According to r²SCAN+U, Ti5O9 in P-1 has a 45 component of the elastic stiffness tensor in Voigt notation of -8.5 GPa, a 46 component of the elastic stiffness tensor in Voigt notation of 8.7 GPa and a 56 component of the elastic stiffness tensor in Voigt notation of 8.7 GPa. According to r²SCAN+rVV10, ZnInAlTeSe3 in P1 has a 24 component of the elastic stiffness tensor in Voigt notation of -4.2 GPa, a 25 component of the elastic stiffness tensor in Voigt notation of 0.3 GPa, a 26 component of the elastic stiffness tensor in Voigt notation of 2.9 GPa, a 34 component of the elastic stiffness tensor in Voigt notation of -4.7 GPa, a 35 component of the elastic stiffness tensor in Voigt notation of -4.3 GPa and a 36 component of the elastic stiffness tensor in Voigt notation of 1.5 GPa. At the DFT (r2SCAN) level, the cobalt indium titanium sulfide CoInTiS3 in P2_1/m shows a 11 component of the elastic stiffness tensor in Voigt notation of 41.3 GPa, a 12 component of the elastic stiffness tensor in Voigt notation of 7.2 GPa, a 13 component of the elastic stiffness tensor in Voigt notation of 19.6 GPa, a 22 component of the elastic stiffness tensor in Voigt notation of 111 GPa, a 23 component of the elastic stiffness tensor in Voigt notation of 20.2 GPa and a 33 component of the elastic stiffness tensor in Voigt notation of 88.8 GPa. According to DFT (r2SCAN), ordered CaTiGe0.25Si0.75O5 in P1 has a 44 component of the elastic stiffness tensor in Voigt notation of 49.9 GPa, a 55 component of the elastic stiffness tensor in Voigt notation of 65.6 GPa, a 66 component of the elastic stiffness tensor in Voigt notation of 94.9 GPa, a 14 component of the elastic stiffness tensor in Voigt notation of -0.4 GPa, a 15 component of the elastic stiffness tensor in Voigt notation of 0.4 GPa and a 16 component of the elastic stiffness tensor in Voigt notation of 45.4 GPa. At the DFT (r2SCAN) level, intermetallic Sc3FeRh4 in P4/mmm shows a 11 component of the elastic stiffness tensor in Voigt notation of 249 GPa, a 12 component of the elastic stiffness tensor in Voigt notation of 118 GPa, a 13 component of the elastic stiffness tensor in Voigt notation of 109 GPa, a 33 component of the elastic stiffness tensor in Voigt notation of 259 GPa, a 44 component of the elastic stiffness tensor in Voigt notation of 66.2 GPa and a 66 component of the elastic stiffness tensor in Voigt notation of 68.0 GPa. According to DFT (r2SCAN), the yttrium indium silicide Y2In3Si2 in C2/m has a 11 component of the elastic stiffness tensor in Voigt notation of 142 GPa, a 12 component of the elastic stiffness tensor in Voigt notation of 44.6 GPa, a 13 component of the elastic stiffness tensor in Voigt notation of 35.5 GPa, a 22 component of the elastic stiffness tensor in Voigt notation of 129 GPa, a 23 component of the elastic stiffness tensor in Voigt notation of 56.2 GPa and a 33 component of the elastic stiffness tensor in Voigt notation of 113 GPa. According to DFT (r2SCAN), Ca2MgTeO6 in C2/m has a 11 component of the elastic stiffness tensor in Voigt notation of 252 GPa, a 12 component of the elastic stiffness tensor in Voigt notation of 70.1 GPa, a 13 component of the elastic stiffness tensor in Voigt notation of 96.2 GPa, a 22 component of the elastic stiffness tensor in Voigt notation of 260 GPa, a 23 component of the elastic stiffness tensor in Voigt notation of 77.1 GPa and a 33 component of the elastic stiffness tensor in Voigt notation of 263 GPa. According to DFT (r2SCAN), the strontium yttrium aluminum oxide Sr6Y2Al4O15 in C2 has a 44 component of the elastic stiffness tensor in Voigt notation of 55.5 GPa, a 55 component of the elastic stiffness tensor in Voigt notation of 67.6 GPa, a 66 component of the elastic stiffness tensor in Voigt notation of 54.5 GPa, a 15 component of the elastic stiffness tensor in Voigt notation of -5.6 GPa, a 25 component of the elastic stiffness tensor in Voigt notation of 3.8 GPa and a 35 component of the elastic stiffness tensor in Voigt notation of -2.4 GPa. According to DFT (r2SCAN), RhRuS4 in P21/c has a 46 component of the elastic stiffness tensor in Voigt notation of 6.8 GPa. At the DFT (r2SCAN) level, La2PtZn in P21/m shows a 11 component of the elastic stiffness tensor in Voigt notation of 75.3 GPa, a 12 component of the elastic stiffness tensor in Voigt notation of 49.9 GPa, a 13 component of the elastic stiffness tensor in Voigt notation of 52.3 GPa, a 22 component of the elastic stiffness tensor in Voigt notation of 85.5 GPa, a 23 component of the elastic stiffness tensor in Voigt notation of 52.8 GPa and a 33 component of the elastic stiffness tensor in Voigt notation of 72.8 GPa. According to DFT (r2SCAN), intermetallic HfPd4Al5 in P4/mmm has a 11 component of the elastic stiffness tensor in Voigt notation of 208 GPa, a 12 component of the elastic stiffness tensor in Voigt notation of 125 GPa, a 13 component of the elastic stiffness tensor in Voigt notation of 136 GPa, a 33 component of the elastic stiffness tensor in Voigt notation of 194 GPa, a 44 component of the elastic stiffness tensor in Voigt notation of 97.6 GPa and a 66 component of the elastic stiffness tensor in Voigt notation of 82.7 GPa. At the r²SCAN+rVV10 level, Zn3In2F8 in C2/m shows a 46 component of the elastic stiffness tensor in Voigt notation of -3.9 GPa. According to DFT (r2SCAN), the platinum germanide Pt5Ge in C2/m has a 11 component of the elastic stiffness tensor in Voigt notation of 299 GPa, a 12 component of the elastic stiffness tensor in Voigt notation of 238 GPa, a 13 component of the elastic stiffness tensor in Voigt notation of 167 GPa, a 22 component of the elastic stiffness tensor in Voigt notation of 294 GPa, a 23 component of the elastic stiffness tensor in Voigt notation of 207 GPa and a 33 component of the elastic stiffness tensor in Voigt notation of 290 GPa. At the DFT (r2SCAN) level, Cu2SF in Imma shows a 11 component of the elastic stiffness tensor in Voigt notation of 191 GPa, a 12 component of the elastic stiffness tensor in Voigt notation of 84.4 GPa, a 13 component of the elastic stiffness tensor in Voigt notation of 42.3 GPa, a 22 component of the elastic stiffness tensor in Voigt notation of 136 GPa, a 23 component of the elastic stiffness tensor in Voigt notation of 51.3 GPa and a 33 component of the elastic stiffness tensor in Voigt notation of 31.1 GPa. According to DFT (r2SCAN), TiTaSbO6 in P-1 has a 11 component of the elastic stiffness tensor in Voigt notation of 219 GPa, a 12 component of the elastic stiffness tensor in Voigt notation of 82.2 GPa, a 13 component of the elastic stiffness tensor in Voigt notation of 92.7 GPa, a 22 component of the elastic stiffness tensor in Voigt notation of 208 GPa, a 23 component of the elastic stiffness tensor in Voigt notation of 60.0 GPa and a 33 component of the elastic stiffness tensor in Voigt notation of 228 GPa. At the DFT (r2SCAN) level, intermetallic EuAg5 in P6/mmm shows a 11 component of the elastic stiffness tensor in Voigt notation of 104 GPa, a 12 component of the elastic stiffness tensor in Voigt notation of 53.3 GPa, a 13 component of the elastic stiffness tensor in Voigt notation of 55.6 GPa, a 33 component of the elastic stiffness tensor in Voigt notation of 129 GPa and a 44 component of the elastic stiffness tensor in Voigt notation of 22.4 GPa. At the DFT (r2SCAN) level, the silver lead oxide Ag2PbO2 in C2/c shows a 11 component of the elastic stiffness tensor in Voigt notation of 89.9 GPa, a 12 component of the elastic stiffness tensor in Voigt notation of 40.3 GPa, a 13 component of the elastic stiffness tensor in Voigt notation of 61.0 GPa, a 22 component of the elastic stiffness tensor in Voigt notation of 51.4 GPa, a 23 component of the elastic stiffness tensor in Voigt notation of 36.4 GPa and a 33 component of the elastic stiffness tensor in Voigt notation of 83.9 GPa. According to DFT (r2SCAN), the vanadium iron phosphide VFeP in Pnma has a 11 component of the elastic stiffness tensor in Voigt notation of 415 GPa, a 12 component of the elastic stiffness tensor in Voigt notation of 154 GPa, a 13 component of the elastic stiffness tensor in Voigt notation of 121 GPa, a 22 component of the elastic stiffness tensor in Voigt notation of 309 GPa, a 23 component of the elastic stiffness tensor in Voigt notation of 164 GPa and a 33 component of the elastic stiffness tensor in Voigt notation of 455 GPa. At the DFT (r2SCAN) level, SrCaLaBiO6 in Pc shows a 44 component of the elastic stiffness tensor in Voigt notation of 65.0 GPa, a 55 component of the elastic stiffness tensor in Voigt notation of 53.7 GPa, a 66 component of the elastic stiffness tensor in Voigt notation of 58.0 GPa, a 15 component of the elastic stiffness tensor in Voigt notation of 0.2 GPa, a 25 component of the elastic stiffness tensor in Voigt notation of 8.0 GPa and a 35 component of the elastic stiffness tensor in Voigt notation of -10.6 GPa. At the DFT (r2SCAN) level, intermetallic Zr3V2Ga3 in P6_3/mcm shows a 11 component of the elastic stiffness tensor in Voigt notation of 235 GPa, a 12 component of the elastic stiffness tensor in Voigt notation of 103 GPa, a 13 component of the elastic stiffness tensor in Voigt notation of 39.4 GPa, a 33 component of the elastic stiffness tensor in Voigt notation of 212 GPa and a 44 component of the elastic stiffness tensor in Voigt notation of 63.7 GPa. At the DFT (r2SCAN) level, intermetallic La3Pd2In3 in P-62m shows a 11 component of the elastic stiffness tensor in Voigt notation of 91.8 GPa, a 12 component of the elastic stiffness tensor in Voigt notation of 53.0 GPa, a 13 component of the elastic stiffness tensor in Voigt notation of 56.6 GPa, a 33 component of the elastic stiffness tensor in Voigt notation of 83.4 GPa and a 44 component of the elastic stiffness tensor in Voigt notation of 37.3 GPa. At the DFT (r2SCAN) level, the bismuth molybdenum sulfide BiMo2S2 in P2_1/m shows a 46 component of the elastic stiffness tensor in Voigt notation of 7.5 GPa. According to DFT (r2SCAN), intermetallic Rh3Pt7 in C2/m has a 46 component of the elastic stiffness tensor in Voigt notation of 0.4 GPa. According to DFT (r2SCAN), AsPO5 in C2/c has a 11 component of the elastic stiffness tensor in Voigt notation of 168 GPa, a 12 component of the elastic stiffness tensor in Voigt notation of 101 GPa, a 13 component of the elastic stiffness tensor in Voigt notation of 78.3 GPa, a 22 component of the elastic stiffness tensor in Voigt notation of 238 GPa, a 23 component of the elastic stiffness tensor in Voigt notation of 76.4 GPa and a 33 component of the elastic stiffness tensor in Voigt notation of 348 GPa.